1. SrPt4P6 (C2/c): r²SCAN + spin-orbit coupling valence-band spin-splitting energy 0.00 meV, valence-band linear Rashba/Dresselhaus spin-splitting coefficient 0.00 eV Å, spin splitting of the conduction band 0.00 meV, CB spin-splitting coefficient α 0.00 eV Å
2. HfTaV2C4 (Cmmm): LDA (remark: doubtful: it includes the strain energy of another functional's geometry) formation energy -0.6 eV atom⁻¹
3. Mg2AuGa2 (C2/m): r2SCAN atomic volume 19 Å3/atom
4. Li2AgPuCl6 (R3): r2SCAN nearest-neighbour bond length d(Li–Cl) 2.48 Å, nearest-neighbour bond length d(Ag–Cl) 2.66 Å, nearest-neighbour bond length d(Pu–Cl) 2.72 Å
5. RbLiCmO3 (Cmcm): r2SCAN nearest-neighbour bond length d(Li–O) 1.91 Å, minimum Cm–O interatomic distance 2.25 Å, nearest-neighbour bond length d(Rb–O) 3.01 Å
6. rutile iron(II) fluoride (P42/mnm): r²SCAN+U mh* along c 17 mₑ
7. RuTaO5 (120) (Pbam): r2SCAN (remark: may be polar) γ_surf 0.9 J/m²
8. Mg3Be gate electrode on HfSiO4: r²SCAN with HSE06 band edges (remark: a learned potential made the glass; doubtful) φBp 5.061 eV
9. MgPd5AlGa (I4mm): HSE06 density of states within about 0.2 eV of the Fermi energy 0.275 states/eV per atom
10. TaW2Mo (Pm): r²SCAN+SOC density of states within about 0.2 eV of the Fermi energy 0.356 states/eV per atom, ⟨vF⟩ 7.289 10⁵ m/s
11. K2AgCuCl6 (C2/m): r²SCAN+U+rVV10 Bader partial charge averaged over K sites 0.88 e, Bader partial charge averaged over Ag sites 0.82 e, Bader partial charge averaged over Cu sites 0.96 e, Bader partial charge averaged over Cl sites -0.59 e
12. MnFe2Al4 (R-3m): MS-PBEl net spin moment 0.0 μB/atom
13. K3PtIn3O8 (R-3m): r²SCAN shifted to the HSE06 gap threshold energy for direct absorption of 1 per micrometer 4.14 eV, calculated onset–gap separation (E_onset − E_gap) 0.51 eV, threshold energy for direct absorption of 10 per micrometer 4.95 eV, α_direct at λ = 589 nm 0.00 per μm, ideal solar cell efficiency for a 0.5 μm thick absorber with direct absorption only 0.1 %
14. Y2RuO6 (P21/c): r2SCAN Bader partial charge averaged over Y sites 2.28 e, Bader partial charge averaged over Ru sites 2.21 e, Bader partial charge averaged over O sites -1.13 e
15. amorphous Zr18.18Al18.18O63.64, Cl_i, site-averaged: HSE06 (remark: this method missed its lab check; a learned potential made the glass) vertical defect level above Ev, charge state 0 to -1 3.11 eV, vertical (Franck–Condon) 0 → -1 transition level below the CBM 2.16 eV
16. CaNbIr (P4/nmm): r2SCAN small-sphere absorption in water over the 400–700 nm range 15 μm²/μm³, small-sphere absorption in water over the 700–1350 nm range 8.9 μm²/μm³
17. titanium dioxide-II (Pbcn), C_O, at the chemical potential limit most favorable to the defect: r²SCAN with HSE06 band edges (remark: further charges may be stable) E_f(q = -2, EF = E_VBM) 9.71 eV
18. AgZnInSe3 (Cm): r2SCAN maximum zone-centre vibrational frequency of the computational cell 229.1 1/cm
19. MgGeAs2(110) (I-42d)/CdSiAs2(110) (I-42d) heterojunction: r²SCAN+rVV10 (remark: not checked against measurements) valence band offset of the film with respect to the substrate -0.11 eV, conduction band offset of the film with respect to the substrate 0.00 eV
20. Dy2Mo2O7 (Fd-3m), j: 0.2, double counting: following, bands: pbesol, kelvin: 600: PBEsol+DMFT at 600 K with J = 0.2 eV (remark: 4f levels left out) minimum of the magnetic-ion character at the VBM and at the CBM (DMFT, 0 if gapless or if the gap is set by a wide band) 0.00 %
21. TaPtCu (P-6m2): r2SCAN EFG asymmetry (Ta) 0.00, zz component of the Cu electric-field-gradient tensor in its principal axis system 6.54 ×10²¹ V/m², EFG asymmetry (Cu) 0.00
22. monoclinic aluminum niobate (C2/m): AFQMC on cohesion (with the RPA's size correction) cohesive energy from auxiliary-field quantum Monte Carlo 6.61 eV atom⁻¹
23. CdVO3 (Cmcm): SOGGA formation energy -1.8 eV atom⁻¹
24. ordered SiSe1.5S0.5 (Cm): HSE06 calculated minimum direct band gap 3.15 eV, calculated fundamental gap including spin–orbit effects 2.89 eV